{"formula": "tetragonal Ta-Fe-Rh compound TaFeRh6", "sg": "P4/mmm", "xc": "DFT-r2SCAN", "unit-cell volume (8 atoms) [Å³]": 111.9}
{"formula": "tetragonal Ta-Mo-Ga compound Ta2MoGa", "sg": "P4/mmm", "xc": "SG4", "unit cell volume (4 atoms) [Å³]": 65.15}
{"formula": "hexagonal platinum boride (Pt2B)", "sg": "P63/mmc", "xc": "DFT-PBEsol", "cell volume V (6 atoms) [Å³]": 75.30}
{"formula": "hexagonal manganese silicide (Mn5Si3)", "sg": "P63/mcm", "xc": "DFT-PBEsol", "cell volume V [Å³]": 174.0, "number of atoms in the cell": 16}
{"formula": "NbMo2", "sg": "I4/mmm", "xc": "DFT-PBE", "conventional cell volume [Å³]": 98.98, "number of atoms in the cell": 6, "volume per atom [Å³]": 16.50}
{"formula": "orthorhombic Y-Al compound Y3Al4", "sg": "Cmcm", "xc": "DFT-r2SCAN", "unit cell volume [Å³]": 658.8, "number of formula units Z": 4, "volume per atom [Å³]": 23.53}
{"formula": "BaCuSi2O6", "sg": "I41/acd", "xc": "DFT-r2SCAN", "unit cell volume [Å³]": 2242, "number of atoms in the cell": 160}
{"formula": "tetragonal thallium copper sulfide (Tl3Cu8S8)", "sg": "I4/mmm", "xc": "r2SCAN+rVV10", "unit cell volume (38 atoms) [Å³]": 698.4}
{"formula": "K6MnGa3O8(OH)4F2", "sg": "P1", "xc": "DFT-r2SCAN", "volume of the unit cell (Z = 1) [Å³]": 410.8, "volume per atom [Å³]": 14.67}
{"formula": "triclinic In2(NO2)Cl5", "sg": "P1", "xc": "rev-vdW-DF2", "volume of the conventional unit cell (10 atoms) [Å³]": 231.9}
{"formula": "rhombohedral Nb-Mo-Al-Sn compound Nb3Mo3AlSn", "sg": "R3", "xc": "r2SCAN+rVV10", "volume of the conventional unit cell (hexagonal axes) [Å³]": 402.2, "number of atoms in the cell": 24}
{"formula": "hexagonal lead tin iridium oxide (PbSnIr2O6)", "sg": "P63/m", "xc": "DFT-HSE06", "unit cell volume [Å³]": 302.2, "number of atoms in the cell": 20}